Calculated properties

r²SCAN gives Li2Ba2PuO6 (space group R-3m, #166) a conventional cell volume (hexagonal axes, Z = 3) of 483.4 Å³.